With r2SCAN+rVV10, we obtain for MnPb₂O₂Cl₂ (No. 139) a unit cell volume of 264.1 Å³, a number of formula units Z of 2 and a volume per atom of 18.86 Å³.
With r2SCAN+U+rVV10, we obtain for Mn₂I₅Br (No. 6) a volume of the unit cell (8 atoms) of 276.1 Å³ and a volume per atom of 34.51 Å³.
Calculations on BiTlSSe (No. 12) with PBE yield a unit cell volume (16 atoms) of 465.9 Å³.
Calculations on La2Co4Sb3As (Amm2) with MACE-MPA-0 (machine-learned potential) yield a unit-cell volume of 393.6 Å³ and a number of formula units Z of 2.
Calculations on SnAuPd₂ (No. 225) with PBEsol yield a volume of the conventional unit cell (Z = 4) of 263.5 Å³.
Calculations on LaFrF₄ (No. 62) with r2SCAN yield a unit cell volume of 449.8 Å³ and a number of formula units Z of 4.
Calculations on HfSSe (No. 62) with HSE06 yield a volume of the unit cell of 256.9 Å³ and a number of formula units Z of 4.
With r2SCAN, we obtain for PbBa (No. 194) a conventional cell volume of 183.2 Å³ and a number of atoms in the cell of 4.
Calculations on Cs2SrMnI6 (Fm-3m) with HSE06 yield a conventional cell volume (40 atoms) of 1849 Å³.
With PBE0, we obtain for thortveitite-type yttrium pyrosilicate a cell volume V of 286.2 Å³ and a number of atoms in the cell of 22.
Calculations on TiNi4Pt7 (P-1) with r2SCAN yield a conventional cell volume (12 atoms) of 166.7 Å³.
With PET-OMAD-S (machine-learned potential), we obtain for TlMg₃N (No. 221) a unit cell volume of 83.01 Å³ and a number of atoms in the cell of 5.
Calculations on In₃Al₅P₆Bi₂ (No. 160) with PBEsol yield a volume of the conventional unit cell (hexagonal axes, 48 atoms) of 1184 Å³ and a volume per atom of 24.67 Å³.
With r2SCAN+rVV10, we obtain for Ir₄Sr₅As₄Cl₂F₄ (No. 139) a unit cell volume (38 atoms) of 715.5 Å³.
With TPSS, we obtain for cubic niobium nitride (remark: doubtful: the pseudopotential, basis or grid may have caused an error) a unit cell volume of 88.51 Å³, a number of atoms in the cell of 8 and a volume per atom of 11.06 Å³.
Calculations on AlGa₂P₂As (No. 119) with PET-OMAD-S (machine-learned potential) yield a volume of the unit cell of 252.7 Å³ and a number of atoms in the cell of 12.
With r2SCAN+U, we obtain for Cr(SeO4)F (P4/n) a unit cell volume (Z = 2) of 159.7 Å³.
Calculations on Si(CN2)2 (Pn-3m) with r2SCAN+rVV10 yield a unit cell volume (Z = 2) of 292.3 Å³.
With PBEsol, we obtain for Ti2C (Fd-3m) a unit cell volume (48 atoms) of 625.1 Å³.
Calculations on Ga₄SiS₄ (No. 82) with r2SCAN yield a unit-cell volume of 395.6 Å³ and a number of atoms in the cell of 18.
With r2SCAN, we obtain for ZnCdHg₂S₄ (No. 8) a unit cell volume of 1156 Å³ and a number of formula units Z of 6.
With r2SCAN+rVV10, we obtain for SnIF (Pnma) a unit cell volume (Z = 4) of 323.8 Å³.
Calculations on Mo₄Nb₃ (No. 12) with PBE yield a conventional cell volume of 233.6 Å³ and a number of formula units Z of 2.
Calculations on Ba2PbHfO6 (R-3) with r2SCAN yield a unit-cell volume (hexagonal axes) of 452.7 Å³ and a number of formula units Z of 3.
Calculations on lithium aluminum disulfide (No. 115) with r2SCAN yield a cell volume (4 atoms) of 77.92 Å³.
With r2SCAN, we obtain for Ag₂SiSe₃ (No. 36) a volume of the unit cell (Z = 4) of 593.7 Å³.
Calculations on potassium hexafluoroplatinate(V) (No. 166) with r2SCAN yield a unit cell volume (hexagonal axes, Z = 3) of 355.7 Å³.
Calculations on Ge₂SSe (No. 31) with rev-vdW-DF2 yield a conventional cell volume (8 atoms) of 177.5 Å³ and a volume per atom of 22.18 Å³.
Calculations on B6O7N5H11 (P-1) with HSE06+D3 yield a unit-cell volume of 495.3 Å³, a number of atoms in the cell of 58 and a volume per atom of 8.540 Å³.
With r2SCAN, we obtain for yttrium metaphosphate (No. 11) a unit-cell volume (Z = 4) of 751.4 Å³ and a volume per atom of 14.45 Å³.
Calculations on AgCuLiTeS₃I (No. 1) with PBEsol yield a unit cell volume (Z = 1) of 186.4 Å³.
Calculations on Hf4Zr4Ir4Co3Ni (P-43m) with HSE06 (remark: not the ground state) yield a conventional cell volume of 274.5 Å³ and a number of atoms in the cell of 16.